First-principles data

| Formula | Space group | System | Method | Sommerfeld coefficient γ [mJ/(mol K²)] |
|---|---|---|---|---|
| BaNi3Ga2 | P6/mmm | - | PBEsol+DMFT | 5.940 |
| tetragonal Ba2 O4 V1 | I4/mmm, tetragonal | - | PBEsol+DMFT | 37.555 |
| orthorhombic N2 Si1 Ti4 | Cmcm, orthorhombic | - | PBEsol+DMFT | 10.647 |
| Pb3Nb2TiO9 | P-3m1 | - | PBEsol+DMFT | 16.23 |
| MoZr2N | Immm | - | PBEsol+DMFT | 7.624 |
| TiAl3-type VPt3 | - | ε_[001] = -3%, uniaxial | PBEsol+DMFT | 14.516 |
| orthorhombic Co4 Ir3 Ru1 | Pmmm, orthorhombic | - | PBEsol+DMFT | 57.216 |
| tetragonal Ba1 Fe1 P2 Rh1 | I-4m2, tetragonal | ε_[001] = +1%, uniaxial | PBEsol+DMFT | 5.500 |
| orthorhombic P2 Ru2 Sr1 | Fmmm, orthorhombic | - | PBEsol+DMFT | 4.095 |
| orthorhombic Ag1 Al1 Co1 Ni1 | Pmm2, orthorhombic | - | PBEsol+DMFT | 24.232 |
| Mg6FeCoC8 | P-1 | - | PBEsol+DMFT | 33.74 |
| trigonal Co1 Ni1 P4 W2 | P-3m1, trigonal | at 4.5 GPa | PBEsol+DMFT | 7.304 |